Calculated properties

| Crystal | Space group | Functional | Result |
|---|---|---|---|
| RaAlInBr6 | R3 | r2SCAN+D3(BJ)-ATM+SOC | cell volume V (hexagonal axes) 1053 Å³; number of formula units Z 3 |
| Ti3PtSi4 (titanium platinum silicide) | Pm, no. 6 | r2SCAN | cell volume V 118.0 Å³; number of formula units Z 1 |
| BaAs2B2O7 | R32 | r2SCAN+D3(BJ)-ATM | cell volume V (hexagonal axes) 457.7 Å³; number of formula units Z 3; volume per atom 12.71 Å³ |
| Y2Fe2CSi2 | C2/m, no. 12 | HISS | cell volume V (14 atoms) 208.3 Å³; volume per atom 14.88 Å³ |
| intermetallic Cu12Zn3Sn | P4/mmm, no. 123 | PBEsol | cell volume V (Z = 1) 197.3 Å³ |
| AgCuF6 | P312 | LDA | cell volume V (Z = 1) 89.91 Å³ |
| intermetallic Ca2MgZn3In4 | P-4m2, no. 115 | r2SCAN | cell volume V 232.8 Å³; number of formula units Z 1 |
| cubic potassium bromoplatinate | - | r2SCAN | cell volume V 1115 Å³; number of formula units Z 4; volume per atom 30.97 Å³ |
| ordered Ge0.8Si0.2C | Cm, no. 8 | PBEsol | cell volume V 232.8 Å³; number of atoms in the cell 20; volume per atom 11.64 Å³ |
| Mg3Sn3Zn2O8 (magnesium tin zinc oxide) | P4mm, no. 99 | MACE-MPA-0 (machine-learned potential) | cell volume V 217.1 Å³; number of atoms in the cell 16; volume per atom 13.57 Å³ |
| gadolinium oxycyanamide (Gd2O2(CN2)) | P-3m1, no. 164 | PBE | cell volume V 103.4 Å³; number of atoms in the cell 7; volume per atom 14.77 Å³ |
| bismuth fluoride (BiF3) | Cmcm, no. 63 | PBEsol+D3(BJ) | cell volume V (Z = 4) 210.7 Å³; volume per atom 13.17 Å³ |
| YScN2 (yttrium scandium nitride) | Pmmn, no. 59 | N12 | cell volume V 100.8 Å³; number of atoms in the cell 8 |
| Ti4Ir5Ni | P4/mmm | PBE | cell volume V 146.9 Å³; number of formula units Z 1 |
| HfWO5 | I4mm | r2SCAN | cell volume V 268.4 Å³; number of formula units Z 2 |
| wurtzite MgO | P63mc | PBE | cell volume V 48.56 Å³; number of formula units Z 2 |